crystal	symmetry	method	result
C28H32ClCuN8S4	I-4, No. 82	r2SCAN+rVV10	field gradient's asymmetry (Cl) 0.00; quadrupole coupling size (Cl) 5.18 MHz; highest NQR line (Cl) 2.59 MHz
AgAu2O4	I4_1/a, No. 88	r2SCAN	field gradient's asymmetry (Ag) 0.00; field gradient Vzz (O) -12.6 ×10²¹ V/m²; field gradient's asymmetry (O) 0.51; quadrupole coupling size (O) 7.79 MHz; highest NQR line (O) 2.23 MHz
MnRhPdPt	Pmmm, No. 47	r2SCAN	field gradient's asymmetry (Pd) 0.68
RhIr	R-3m	r2SCAN	field gradient's asymmetry (Rh) 0.00
HfIr2Cu	P4/mmm, No. 123	r2SCAN	field gradient's asymmetry (Hf) 0.00; field gradient Vzz (Cu) -1.93 ×10²¹ V/m²; field gradient's asymmetry (Cu) 0.00
Hf2Ir5Ge	Pbam	r2SCAN	field gradient's asymmetry (Hf) 0.03; field gradient Vzz (Ge) -6.09 ×10²¹ V/m²; field gradient's asymmetry (Ge) 0.86
Ba2Sr5	C2/m	r2SCAN	field gradient's asymmetry (Ba) 0.55
LaRuRhP2	I-4m2	r2SCAN	field gradient's asymmetry (Rh) 0.00; field gradient Vzz (P) 1.29 ×10²¹ V/m²; field gradient's asymmetry (P) 0.40